Computed values

r²SCAN run on La3Pd2In3 [C2/m] finished: plasma frequency ω_p = 2.34 eV, rms electron group velocity at E_F = 3.08 ×10⁵ m/s, ρ_0λ product = 30.2 ×10⁻¹⁶ Ω m², lowest Drude plasma frequency = 1.99 eV, largest principal plasma frequency = 2.55 eV, product of bulk resistivity and mean free path (ρ_0λ) along the optimal axis = 26.5 ×10⁻¹⁶ Ω m²
r²SCAN run on Ba2Cu3P4 [Ibam] finished: plasma frequency ω_p = 2.91 eV, rms electron group velocity at E_F = 4.83 ×10⁵ m/s, ρ_0λ product = 29.5 ×10⁻¹⁶ Ω m², lowest Drude plasma frequency = 2.34 eV, largest principal plasma frequency = 3.35 eV, product of bulk resistivity and mean free path (ρ_0λ) along the optimal axis = 23.6 ×10⁻¹⁶ Ω m²
r²SCAN run on Sr2CaAl [P4/mmm] finished: plasma frequency ω_p = 3.34 eV, rms electron group velocity at E_F = 4.57 ×10⁵ m/s, ρ_0λ product = 22.3 ×10⁻¹⁶ Ω m², lowest Drude plasma frequency = 3.23 eV, largest principal plasma frequency = 3.54 eV, product of bulk resistivity and mean free path (ρ_0λ) along the optimal axis = 19.4 ×10⁻¹⁶ Ω m²
r²SCAN run on ScZnAlGe2 [P3m1] finished: plasma frequency ω_p = 2.70 eV, rms electron group velocity at E_F = 5.37 ×10⁵ m/s, ρ_0λ product = 40.5 ×10⁻¹⁶ Ω m², lowest Drude plasma frequency = 2.26 eV, largest principal plasma frequency = 2.90 eV, product of bulk resistivity and mean free path (ρ_0λ) along the optimal axis = 34.0 ×10⁻¹⁶ Ω m²
r²SCAN run on EuCrH5 [Pnma] finished: plasma frequency ω_p = 1.03 eV, rms electron group velocity at E_F = 2.30 ×10⁵ m/s, ρ_0λ product = 134 ×10⁻¹⁶ Ω m², lowest Drude plasma frequency = 0.72 eV, largest principal plasma frequency = 1.20 eV, product of bulk resistivity and mean free path (ρ_0λ) along the optimal axis = 97.2 ×10⁻¹⁶ Ω m²
r²SCAN run on Sr2Mg4Au3Zn [P-4m2] finished: plasma frequency ω_p = 4.69 eV, rms electron group velocity at E_F = 6.49 ×10⁵ m/s, ρ_0λ product = 15.8 ×10⁻¹⁶ Ω m², lowest Drude plasma frequency = 3.64 eV, largest principal plasma frequency = 5.14 eV, product of bulk resistivity and mean free path (ρ_0λ) along the optimal axis = 13.3 ×10⁻¹⁶ Ω m²
r²SCAN run on RhAu3Sn6 [P21/c] finished: plasma frequency ω_p = 3.51 eV, rms electron group velocity at E_F = 5.41 ×10⁵ m/s, ρ_0λ product = 23.3 ×10⁻¹⁶ Ω m², lowest Drude plasma frequency = 3.41 eV, largest principal plasma frequency = 3.67 eV, product of bulk resistivity and mean free path (ρ_0λ) along the optimal axis = 21.7 ×10⁻¹⁶ Ω m²
r²SCAN run on Rh4IrGa5 [P4/mmm] finished: plasma frequency ω_p = 4.75 eV, rms electron group velocity at E_F = 6.22 ×10⁵ m/s, ρ_0λ product = 16.2 ×10⁻¹⁶ Ω m², lowest Drude plasma frequency = 4.47 eV, largest principal plasma frequency = 4.89 eV, product of bulk resistivity and mean free path (ρ_0λ) along the optimal axis = 15.1 ×10⁻¹⁶ Ω m²
r²SCAN run on Sr4In5Ge2 [P2/m] finished: plasma frequency ω_p = 3.27 eV, rms electron group velocity at E_F = 5.28 ×10⁵ m/s, ρ_0λ product = 27.0 ×10⁻¹⁶ Ω m², lowest Drude plasma frequency = 2.85 eV, largest principal plasma frequency = 3.68 eV, product of bulk resistivity and mean free path (ρ_0λ) along the optimal axis = 23.0 ×10⁻¹⁶ Ω m²
r²SCAN run on Y2Pd4Ga3Sn [P-4m2] finished: plasma frequency ω_p = 4.41 eV, rms electron group velocity at E_F = 5.00 ×10⁵ m/s, ρ_0λ product = 13.7 ×10⁻¹⁶ Ω m², lowest Drude plasma frequency = 3.38 eV, largest principal plasma frequency = 4.84 eV, product of bulk resistivity and mean free path (ρ_0λ) along the optimal axis = 11.1 ×10⁻¹⁶ Ω m²
r²SCAN run on La2CuAl2 [C2/m] finished: plasma frequency ω_p = 2.73 eV, rms electron group velocity at E_F = 3.02 ×10⁵ m/s, ρ_0λ product = 22.1 ×10⁻¹⁶ Ω m², lowest Drude plasma frequency = 2.22 eV, largest principal plasma frequency = 3.03 eV, product of bulk resistivity and mean free path (ρ_0λ) along the optimal axis = 18.6 ×10⁻¹⁶ Ω m²
r²SCAN run on Ti2FeRh [Fm-3m] finished: plasma frequency ω_p = 4.57 eV, rms electron group velocity at E_F = 4.45 ×10⁵ m/s, ρ_0λ product = 10.8 ×10⁻¹⁶ Ω m², spin polarization of the current = 53 %
r²SCAN run on TmAu2 [I4/mmm] finished: plasma frequency ω_p = 5.20 eV, rms electron group velocity at E_F = 8.10 ×10⁵ m/s, ρ_0λ product = 15.5 ×10⁻¹⁶ Ω m², lowest Drude plasma frequency = 5.14 eV, largest principal plasma frequency = 5.33 eV, product of bulk resistivity and mean free path (ρ_0λ) along the optimal axis = 13.8 ×10⁻¹⁶ Ω m²
r²SCAN run on Ca2NiPd3Sn4 [P-4m2] finished: plasma frequency ω_p = 4.97 eV, rms electron group velocity at E_F = 6.76 ×10⁵ m/s, ρ_0λ product = 13.9 ×10⁻¹⁶ Ω m², lowest Drude plasma frequency = 3.18 eV, largest principal plasma frequency = 5.65 eV, product of bulk resistivity and mean free path (ρ_0λ) along the optimal axis = 10.6 ×10⁻¹⁶ Ω m²
r²SCAN run on Y4Mg7Ge6 [C2/m] finished: plasma frequency ω_p = 2.15 eV, rms electron group velocity at E_F = 3.52 ×10⁵ m/s, ρ_0λ product = 41.7 ×10⁻¹⁶ Ω m², lowest Drude plasma frequency = 1.51 eV, largest principal plasma frequency = 2.77 eV, product of bulk resistivity and mean free path (ρ_0λ) along the optimal axis = 27.4 ×10⁻¹⁶ Ω m²
r²SCAN run on ZrTaSb [I4/mmm] finished: plasma frequency ω_p = 3.24 eV, rms electron group velocity at E_F = 4.34 ×10⁵ m/s, ρ_0λ product = 21.6 ×10⁻¹⁶ Ω m², lowest Drude plasma frequency = 2.30 eV, largest principal plasma frequency = 3.62 eV, product of bulk resistivity and mean free path (ρ_0λ) along the optimal axis = 17.6 ×10⁻¹⁶ Ω m²
r2SCAN+rVV10 run on Ba2Pd4Bi3As [P-4m2] finished: plasma frequency ω_p = 3.90 eV, rms electron group velocity at E_F = 5.05 ×10⁵ m/s, ρ_0λ product = 18.6 ×10⁻¹⁶ Ω m², lowest Drude plasma frequency = 1.38 eV, largest principal plasma frequency = 4.67 eV, product of bulk resistivity and mean free path (ρ_0λ) along the optimal axis = 13.2 ×10⁻¹⁶ Ω m²
r²SCAN run on TiPtGa2 [P4/mmm] finished: plasma frequency ω_p = 5.10 eV, rms electron group velocity at E_F = 5.64 ×10⁵ m/s, ρ_0λ product = 11.4 ×10⁻¹⁶ Ω m², lowest Drude plasma frequency = 4.65 eV, largest principal plasma frequency = 5.31 eV, product of bulk resistivity and mean free path (ρ_0λ) along the optimal axis = 11.0 ×10⁻¹⁶ Ω m²
r²SCAN run on GdCoSi [P4/nmm] finished: plasma frequency ω_p = 2.85 eV, rms electron group velocity at E_F = 3.20 ×10⁵ m/s, ρ_0λ product = 20.8 ×10⁻¹⁶ Ω m², lowest Drude plasma frequency = 1.92 eV, largest principal plasma frequency = 3.21 eV, product of bulk resistivity and mean free path (ρ_0λ) along the optimal axis = 16.6 ×10⁻¹⁶ Ω m²
r²SCAN run on MgTi4S8 [C2/m] finished: plasma frequency ω_p = 2.76 eV, rms electron group velocity at E_F = 3.45 ×10⁵ m/s, ρ_0λ product = 23.2 ×10⁻¹⁶ Ω m², lowest Drude plasma frequency = 0.87 eV, largest principal plasma frequency = 3.40 eV, product of bulk resistivity and mean free path (ρ_0λ) along the optimal axis = 15.3 ×10⁻¹⁶ Ω m²
r²SCAN run on Sm2Cr2Fe15 [R-3m] finished: plasma frequency ω_p = 2.61 eV, rms electron group velocity at E_F = 2.42 ×10⁵ m/s, ρ_0λ product = 20.7 ×10⁻¹⁶ Ω m², lowest Drude plasma frequency = 2.38 eV, largest principal plasma frequency = 3.02 eV, product of bulk resistivity and mean free path (ρ_0λ) along the optimal axis = 15.7 ×10⁻¹⁶ Ω m²
r²SCAN run on Ti2VRh5 [Pbam] finished: plasma frequency ω_p = 2.92 eV, rms electron group velocity at E_F = 2.97 ×10⁵ m/s, ρ_0λ product = 18.5 ×10⁻¹⁶ Ω m², lowest Drude plasma frequency = 2.76 eV, largest principal plasma frequency = 3.17 eV, product of bulk resistivity and mean free path (ρ_0λ) along the optimal axis = 16.2 ×10⁻¹⁶ Ω m²
r²SCAN run on Ca3In2Ge4 [C2/m] finished: plasma frequency ω_p = 1.55 eV, rms electron group velocity at E_F = 4.28 ×10⁵ m/s, ρ_0λ product = 96.8 ×10⁻¹⁶ Ω m², lowest Drude plasma frequency = 0.65 eV, largest principal plasma frequency = 2.27 eV, product of bulk resistivity and mean free path (ρ_0λ) along the optimal axis = 52.4 ×10⁻¹⁶ Ω m²
r²SCAN run on Y2RuAl [P4/mmm] finished: plasma frequency ω_p = 4.60 eV, rms electron group velocity at E_F = 6.23 ×10⁵ m/s, ρ_0λ product = 15.0 ×10⁻¹⁶ Ω m², lowest Drude plasma frequency = 4.51 eV, largest principal plasma frequency = 4.79 eV, product of bulk resistivity and mean free path (ρ_0λ) along the optimal axis = 14.6 ×10⁻¹⁶ Ω m²